First-principles data

When MnFe [#12] is calculated with r2SCAN, the (ρλ)_max (worst transport axis) is 32.9 ×10⁻¹⁶ Ω m².

When HfMn6Al6 [#44] is calculated with r2SCAN, the (ρλ)_max (worst transport axis) is 50.2 ×10⁻¹⁶ Ω m².

We ran r2SCAN+rVV10 on HgSbAs [R3m] and found that its (ρλ)_max (worst transport axis) is 55.9 ×10⁻¹⁶ Ω m².

When Ni4PtGa3 [#51] is calculated with r2SCAN, the (ρλ)_max (worst transport axis) is 15.1 ×10⁻¹⁶ Ω m².

We ran r2SCAN on Ag3ZnIn [#2] and found that its (ρλ)_max (worst transport axis) is 18.4 ×10⁻¹⁶ Ω m².

We ran r2SCAN on TiW3 [#123] and found that its (ρλ)_max (worst transport axis) is 6.80 ×10⁻¹⁶ Ω m².

We ran r2SCAN on Mo2FeB2 [P4/mbm] and found that its (ρλ)_max (worst transport axis) is 14.0 ×10⁻¹⁶ Ω m².

When TiNiRhGa [#119] is calculated with r2SCAN, the (ρλ)_max (worst transport axis) is 59.8 ×10⁻¹⁶ Ω m².